Calculated properties

AuCa2Rh (P4/mmm, no. 123) by r2SCAN meta-GGA => average atomic basin volume of calcium from Bader analysis 13.1 Å^3, average atomic basin volume of rhodium from Bader analysis 29.6 Å^3, average atomic basin volume of gold from Bader analysis 30.1 Å^3
PbMg2Cl6 (P-31m) by r2SCAN+rVV10 => average atomic basin volume of lead from Bader analysis 24.2 Å^3, average atomic basin volume of magnesium from Bader analysis 5.5 Å^3, average atomic basin volume of chlorine from Bader analysis 31.2 Å^3
C9H18N2O3S (P-1) by r2SCAN+rVV10 => average atomic basin volume of carbon from Bader analysis 9.6 Å^3, average atomic basin volume of hydrogen from Bader analysis 6.2 Å^3, average atomic basin volume of oxygen from Bader analysis 17.3 Å^3, average atomic basin volume of nitrogen from Bader analysis 11.1 Å^3, average atomic basin volume of sulfur from Bader analysis 5.1 Å^3
F6GdK2 (P-62m, no. 189) by r2SCAN meta-GGA => average atomic basin volume of potassium from Bader analysis 18.2 Å^3, average atomic basin volume of gadolinium from Bader analysis 13.3 Å^3, average atomic basin volume of fluorine from Bader analysis 14.6 Å^3
Ag5MgS4 (Immm, no. 71) by r2SCAN meta-GGA => average atomic basin volume of silver from Bader analysis 19.2 Å^3, average atomic basin volume of magnesium from Bader analysis 5.8 Å^3, average atomic basin volume of sulfur from Bader analysis 22.9 Å^3
Au3Sb4Sr2Zn (P-4m2, no. 115) by r2SCAN+rVV10 => average atomic basin volume of strontium from Bader analysis 20.6 Å^3, average atomic basin volume of gold from Bader analysis 27.2 Å^3, average atomic basin volume of zinc from Bader analysis 17.8 Å^3, average atomic basin volume of antimony from Bader analysis 28.3 Å^3
Li2NaO6Rb2Re (C2/m, no. 12) by r2SCAN meta-GGA => average atomic basin volume of rubidium from Bader analysis 25.4 Å^3, average atomic basin volume of sodium from Bader analysis 8.6 Å^3, average atomic basin volume of lithium from Bader analysis 3.4 Å^3, average atomic basin volume of rhenium from Bader analysis 8.7 Å^3, average atomic basin volume of oxygen from Bader analysis 16.8 Å^3
CoSc3Si3 (C2/m, no. 12) by r2SCAN meta-GGA => average atomic basin volume of scandium from Bader analysis 11.4 Å^3, average atomic basin volume of cobalt from Bader analysis 15.4 Å^3, average atomic basin volume of silicon from Bader analysis 22.2 Å^3
radium (Ra) (Im-3m, no. 229) by r2SCAN meta-GGA => average atomic basin volume of radium from Bader analysis 72.7 Å^3
Rb2ThCl8 (C2/m) by r2SCAN+rVV10 => average atomic basin volume of rubidium from Bader analysis 28.9 Å^3, average atomic basin volume of thorium from Bader analysis 20.2 Å^3, average atomic basin volume of chlorine from Bader analysis 34.4 Å^3
Pd12TiV3 (P4/mmm, no. 123) by r2SCAN meta-GGA => average atomic basin volume of titanium from Bader analysis 9.5 Å^3, average atomic basin volume of vanadium from Bader analysis 10.3 Å^3, average atomic basin volume of palladium from Bader analysis 16.2 Å^3
ScPdAuIn (F-43m) by r2SCAN meta-GGA => average atomic basin volume of scandium from Bader analysis 10.7 Å^3, average atomic basin volume of palladium from Bader analysis 20.9 Å^3, average atomic basin volume of gold from Bader analysis 23.8 Å^3, average atomic basin volume of indium from Bader analysis 17.6 Å^3
Br2GdO2Y (P4mm, no. 99) by r2SCAN+rVV10 => average atomic basin volume of gadolinium from Bader analysis 15.5 Å^3, average atomic basin volume of yttrium from Bader analysis 13.7 Å^3, average atomic basin volume of oxygen from Bader analysis 12.2 Å^3, average atomic basin volume of bromine from Bader analysis 34.0 Å^3
As2SrZr (R-3m, no. 166) by r2SCAN+rVV10 => average atomic basin volume of strontium from Bader analysis 18.8 Å^3, average atomic basin volume of zirconium from Bader analysis 14.7 Å^3, average atomic basin volume of arsenic from Bader analysis 32.6 Å^3
Ba4OPd (C2/c, no. 15) by r2SCAN meta-GGA => average atomic basin volume of barium from Bader analysis 46.2 Å^3, average atomic basin volume of palladium from Bader analysis 49.5 Å^3, average atomic basin volume of oxygen from Bader analysis 22.0 Å^3
BaBe2N2 (I4/mcm) by r2SCAN meta-GGA => average atomic basin volume of barium from Bader analysis 24.4 Å^3, average atomic basin volume of beryllium from Bader analysis 1.8 Å^3, average atomic basin volume of nitrogen from Bader analysis 19.6 Å^3